Computed values

## SiSe2 (silicon diselenide) (P2_1/c), manganese-on-silicon substitution (MnSi), Wyck. 4e, frac. coords [0.12, 0.06, 0.12]
r2SCAN+rVV10 with HSE06 band edges results
zero-phonon energy for electron capture at a centre of charge 0: 1.92 eV
Franck–Condon shift for electron capture at charge 0: 0.42 eV
average phonon energy for electron capture in charge state 0: 27 meV
lower bound to the Huang-Rhys S factor for electron capture at a centre in charge state 0: 15.6
PL band maximum ħω_max for radiative capture of a CBM electron in charge state 0: 1.50 eV

## BaSc2Te4 (Pnma), scandium self-interstitial (Sc_i)
r2SCAN+rVV10 with HSE06 band edges results
remark: further charges may be stable
emission linewidth at 300 K for electron capture by the +3 charge state: 0.26 eV

## CaCu2Si (R3m)
r²SCAN results
ε″ (interband, 0.5 eV): 15
ε″ (interband, 0.75 eV): 4.4
ε″ (interband, 1 eV): 28
ε″ (interband, 1.25 eV): 21
ε″ (interband, 1.5 eV): 14
ε″ (interband, 2 eV): 9.4

## Ni2FeGa (P4/mmm)
r²SCAN results
avg. Im ε_inter for λ from 800 to 2500 nm: 36

## RbAcMo2O8 (P4/nnc)
r²SCAN results
hull distance: 0.0 meV atom⁻¹
cohesive energy of the solid: 5.84 eV atom⁻¹
ρ_calc: 5.10 g/cm³
formation energy per atom including spin-orbit coupling: -2.646 eV atom⁻¹

## Li4CrAsO6 (C2)
r2SCAN+U results
electron DOS mass mde: 1.2 mₑ
Nc at 300 K: 3.3e+19 per cm³
separation between the lowest conduction band and the next one of the same spin: 0.46 eV
hole eff. mass: 7.9 mₑ
density of states effective mass of holes: 11 mₑ
hole effective density of states (Nv) at 300 K: 8.5e+20 per cm³

## SrTiO3 (R-3c), interstitial Ti
HSE results
remark: By its imaginary polar vibration the perfect crystal would distort at 0 K, and these numbers are for the undistorted form
charge-state transition level (+4/+3) referenced to the VBM: 2.62 eV
charge-state transition level (+4/+3) under the CBM: 0.79 eV

## KSn (I4_1/acd)
r²SCAN results
mh* (ab plane): 0.63 mₑ
effective mass of holes in the c direction: 0.62 mₑ

## BaSr2Bi2O6 (I4/mmm)
MACE-MPA-0+D3(BJ) (machine-learned potential) results
lowest zone-center optical phonon frequency (negative if imaginary): -80.99 cm⁻¹

## Al5O6 (P2_1/m)
r²SCAN results
calculated energy band gap: 0.00 eV

## PtTe2 (P-3m1)
rev-vdW-DF2 results
ρ_calc: 9.93 g/cm³
formation energy with respect to competing phases: -72 meV atom⁻¹
density of states at the Fermi level: 0.46 per eV per atom
experiment: density 10.16 g/cm³ (moncheite)

## Rh3Sn4 (C2/m)
r²SCAN results
elastic tensor component C44: 47.0 GPa
elastic tensor component C55: 40.8 GPa
elastic tensor component C66: 60.0 GPa
elastic tensor component C15: -34.8 GPa
elastic tensor component C25: 1.0 GPa
elastic tensor component C35: -19.9 GPa

## perovskite samarium nickelate (Pnma)
r²SCAN results
remark: 4f levels left out
calculated full band gap of the gapped spin channel: 1.60 eV

## YbAg2Si2 (I4/mmm)
r²SCAN results
Si 3p electron count per atom (filled states): 3.2
occupied Si 3p band centre relative to EF: -3.35 eV

## Ir7Sn (Fm-3m), constrained to the Pt7Sn lattice
LAK results
calculated energy band gap: 0.00 eV

## PaTc2Al (P4/mmm)
r²SCAN results
perceptual lightness L*: 77
a*: -1
color parameter b*: -2
C* (CIELAB color): 2

## BaBeUS4 (P21/m)
HSE results
calculated energy band gap: 1.94 eV

## BaGe2O5 (barium digermanate) (Cmce), barium self-interstitial (Ba_i)
r2SCAN with HSE06 band edges results
E_ZPL (hole capture, initial charge +1): 2.37 eV
Franck–Condon shift for hole capture at charge +1: 0.62 eV
vertical emission energy for radiative hole capture by the +1 state: 1.76 eV
emission linewidth at 300 K for hole capture by the +1 charge state: 0.59 eV

## Ir3Ni(11-20) surface (P-6m2), 8.1-Å-thick slab
BLYP results
WF: 4.12 eV

## Mo3Te2S4 (P3m1)
r2SCAN+rVV10 results
first-neighbor distance r(Mo–S): 2.43 Å
first-neighbor distance r(Mo–Te): 2.68 Å

## amorphous In64Si20Zn16 oxide
r2SCAN+rVV10 results
remark: a learned potential made the glass
mean Z*_In: 3.24 e
mean Z*_O: -2.01 e
mean Z*_Si: 3.21 e
mean Z*_Zn: 2.13 e

## MgZr3CN3 (Pm-3m)
r²SCAN results
smallest principal plasma frequency ħω_p: 4.57 eV
ratio of the two largest principal plasma energies (smaller/larger): 1
solar absorptance αs (flat surface): 60 %
visible light transmission (VLT) at 10 nm film thickness: 71 %
LSPR quality factor −ε′/ε″ (λ = 633 nm): 0.00
633 nm reflectivity: 16 %

## La4AuGaO (Cmcm)
r²SCAN results
Vzz at the Ga nucleus: -0.30 ×10²¹ V/m²
Ga quadrupolar asymmetry parameter ηQ: 0.53
absolute value of the nuclear quadrupole coupling constant of gallium: 1.26 MHz
frequency of the uppermost Ga NQR line: 0.659 MHz
Vzz at the O nucleus: 3.57 ×10²¹ V/m²
O quadrupolar asymmetry parameter ηQ: 0.01

## LiAgIn2S4 (I-42m)
r²SCAN results
mh* (ab plane): 0.94 mₑ
effective mass of holes in the c direction: 1.6 mₑ

## LaZnGa6 (P4/mmm)
r²SCAN results
mean Bader effective charge QB of La: 1.49 e
mean Bader effective charge QB of Zn: -0.14 e
mean Bader effective charge QB of Ga: -0.22 e

## YAlS3 (Pnma)
r²SCAN results
B0: 90 GPa

## La3Ir0.25Sb0.75O7 (Cmcm), random alloy
HSE results
calculated energy band gap: 1.92 eV

## Y2MgPt4Zn3 (P-4m2)
r²SCAN results
mean Bader effective charge QB of Y: 1.86 e
mean Bader effective charge QB of Mg: 1.57 e
mean Bader effective charge QB of Pt: -1.44 e
mean Bader effective charge QB of Zn: 0.16 e

## TlAgLaCl5 (C2/c)
r2SCAN+rVV10 results
hull distance: 108 meV atom⁻¹
cohesive energy of the solid: 3.85 eV atom⁻¹
ρ_calc: 4.37 g/cm³
formation energy per atom including spin-orbit coupling: -1.789 eV atom⁻¹

## Zr10Sn3Sb3 (P-62m)
r²SCAN results
free-carrier plasma frequency: 2.42 eV
r.m.s. Fermi speed: 2.98 ×10⁵ m/s
figure of merit ρ0λ: 28.1 ×10⁻¹⁶ Ω m²
smallest principal plasma frequency: 1.51 eV
Drude plasma energy (maximum over directions): 3.62 eV
ρλ along the most favorable axis: 14.6 ×10⁻¹⁶ Ω m²

## cubic ZnSe(110)/orthorhombic CaZrO3(010) stack, coincidence cell 4
r2SCAN+rVV10 results
work of separation (WoS): 0.903 J m⁻²
shortest interfacial contact distance: 2.02 Å
interface dipole (ID): 1.63 eV

## Al0.0625Ga0.9375N/Al0.75Ga0.25N on GaN(0001)
HSE06 + spin-orbit coupling results
conduction band offset ΔEc (positive if lower in Al0.0625Ga0.9375N): 0.833 eV
calculated Eg(Al0.0625Ga0.9375N): 3.346 eV
calculated Eg(Al0.75Ga0.25N): 4.544 eV